DFT results

ordered Sr0.75Ca0.25PdP (Pmm2) | MACE-MPA-0 (machine-learned potential) (remark: doubtful: the cell and its end members may not have kept one structure) | ΔE_mix vs. Pmc21 CaPdP and Pmc21 SrPdP: 1.740 meV per atom